[DFT-r2SCAN] Ba2CaRuSe6 (space group I4/m): net spin moment = 0.00 μ_B/atom
[r2SCAN+U] Sr₂Mn(CO₃)F₅ (space group P2₁/c): shortest C–O distance = 1.27 Å, shortest Mn–F distance = 1.88 Å, shortest Sr–F distance = 2.41 Å
[DFT-r2SCAN] NbRu₃Al₂ (space group Cmmm): density of states within about 0.2 eV of the Fermi energy = 0.310 states/eV per atom, Drude plasma energy ħω_p averaged over directions = 4.310 eV, product of resistivity and electron mean free path, averaged over directions = 16.36 10⁻¹⁶ Ω m²
[r2SCAN with HSE06 band edges] Sr₂V₂O₇ (space group C2/m), Si_V defect (remark: further charges may be stable): ZPL (e⁻ capture at q = 0) = 3.15 eV, Franck–Condon relaxation energy on electron trapping by the 0 charge state = 0.92 eV, average vibrational quantum for electron capture by a centre of charge 0 = 61 meV, Huang–Rhys factor S (lower bound, electron capture, q = 0) = 15.0, emission peak energy for radiative electron capture in charge state 0 = 2.23 eV
[DFT-r2SCAN] C₂₂H₂₇Cl₂NSn (space group C2): electronic band gap at the r2SCAN level without SOC = 4.47 eV
[r2SCAN+DMFT at 600 K with a fixed double counting] Ba₂CoCu₂N₂ (space group Cmce), double counting: fixed, bands: r2scan, kelvin: 600: spectral weight on magnetic ions normalised to the total at the poorer edge of the DMFT energy gap, assigned 0 if there is no gap or a broad band sets it = 0.00 %
[DFT-r2SCAN] Zr₃CuAl₃Ge₂ (space group P6̄2m): worst-axis resistivity scaling figure of merit ρ_0 × λ = 101 ×10⁻¹⁶ Ω m²
[DFT-r2SCAN] PbPt₂O₆ (space group Pbcn): net spin moment = 0.00 μ_B/atom
[r2SCAN+rVV10] AlGaAs₂ (112) [zincblende (110)]/CdTe (110): work of separation W_sep = 0.44 J/m^2, minimum distance across the interface d_min = 2.54 Å, interfacial dipole = 0.21 eV
[DFT-r2SCAN] CuAs (space group P-3m1): product of resistivity and electron mean free path in the ab plane = 9.437 10⁻¹⁶ Ω m², ρλ along the c-axis = 16.86 10⁻¹⁶ Ω m²
[DFT-r2SCAN] Y₅Co₂Zn (space group I4/mcm): shortest Co–Co distance = 2.26 Å, shortest Y–Co distance = 2.85 Å, shortest Y–Zn distance = 3.17 Å
[DFT-r2SCAN] Zr4Cu2S (space group C2/m): intraband plasma frequency = 2.89 eV, Fermi-surface rms average of v_F = 2.70 ×10⁵ m/s, bulk resistivity × electron mean free path = 17.3 ×10⁻¹⁶ Ω m², smallest principal plasma frequency = 2.37 eV, maximum plasma energy ħω_p = 3.42 eV, product of resistivity and electron mean free path along the most favourable axis = 12.0 ×10⁻¹⁶ Ω m²
[DFT-r2SCAN] Sr₆Sc₂Al₄O₁₅ (space group C2): wavenumber of the most intense infrared band = 328 cm^-1, maximum IR mode intensity = 1659 km/mol, total intensity of the IR-active modes = 19904 km/mol, highest polar longitudinal optical phonon frequency = 962 cm^-1
[r2SCAN shifted to the HSE06 gap] Na₅P₃O₁₀ (space group C2/c): long-wavelength refractive index = 1.50, ε_inf = 2.25, real refractive index (589 nm) = 1.51, optical birefringence (λ → ∞) = 0.014, Δn at 589 nm = 0.015, Abbe no. = 77; vs measured: Na5P3O10 (β): refractive index 1.47 (at 589 nm, least principal value)
[r2SCAN and r2SCAN+rVV10] SrMg₂BiSb (space group P3m1) (remark: signs depend on the cell's orientation): electro-optic tensor element r33 = 0.89 pm/V, electro-optic tensor element r13 = -0.24 pm/V, electro-optic tensor element r22 = 0.18 pm/V, electro-optic tensor element r51 = 0.08 pm/V
[rVV10] Hf₂TiSSe₅ (space group Cm): V/N = 24.3 A^3/atom